Calculated properties

## monoclinic HfY₂Na₂S₆ (space group C2/m, monoclinic)
r2SCAN results
average atomic basin volume of sodium from Bader analysis: 9.5 Å^3
average atomic basin volume of yttrium from Bader analysis: 14.2 Å^3
average atomic basin volume of hafnium from Bader analysis: 12.3 Å^3
average atomic basin volume of sulfur from Bader analysis: 33.2 Å^3

## orthorhombic Sn₄CoY₂ (space group Amm2, orthorhombic)
r2SCAN results
elastic stiffness C11: 140 GPa
elastic stiffness C12: 44.7 GPa
elastic stiffness C13: 49.1 GPa
elastic stiffness C22: 128 GPa
elastic stiffness C23: 51.1 GPa
elastic stiffness C33: 90.9 GPa